{"compound": "Cd4SSe2Te", "space_group": "#115", "system": "+1% strain applied along the [001] axis", "method": "r²SCAN", "harmonic mean of the directional hole effective masses [mₑ]": 0.252, "strain energy per atom [meV per atom]": 0.169, "stress along the uniaxial loading direction (positive for tension) [GPa]": 0.237}
{"compound": "Rb3InP2", "space_group": "#72", "method": "PBEsol", "harmonic mean of the directional hole effective masses [mₑ]": 1.435, "arithmetic mean of the Voigt and Reuss shear moduli [GPa]": 9.74, "Young's modulus E in the Hill approximation [GPa]": 24.77, "Poisson's ratio (Hill)": 0.271, "polycrystalline P-wave velocity [km s⁻¹]": 2.953}
{"compound": "YSc6GaN8", "space_group": "Cmmm", "method": "BEEF-vdW", "harmonic mean of the directional hole effective masses [mₑ]": 0.365}
{"compound": "C10H4N4S4", "space_group": "#14", "system": "at p = 6 GPa", "method": "r2SCAN+D3(BJ)", "remark": "doubtful", "harmonic mean of the directional hole effective masses [mₑ]": 0.731}
{"compound": "PoHgSe2", "space_group": "#12", "system": "nanosheet, 4-layer stack", "method": "rVV10", "remark": "doubtful: the gap is so narrow that the bands may be inverted", "harmonic mean of the directional hole effective masses [mₑ]": 0.970}
{"compound": "Sr3SnHf2O9", "space_group": "#123", "system": "at p = 1.5 GPa", "method": "PBEsol", "remark": "doubtful: two programs disagree under PBEsol", "harmonic mean of the directional hole effective masses [mₑ]": 1.313}
{"compound": "CsRbLi2Hg2S4", "space_group": "#35", "method": "AM05", "remark": "doubtful", "harmonic mean of the directional hole effective masses [mₑ]": 1.742}
{"compound": "K2Ti4O9", "space_group": "#12", "system": "at p = 12 GPa", "method": "r2SCAN+D3(BJ)", "remark": "doubtful", "harmonic mean of the directional hole effective masses [mₑ]": 5.032}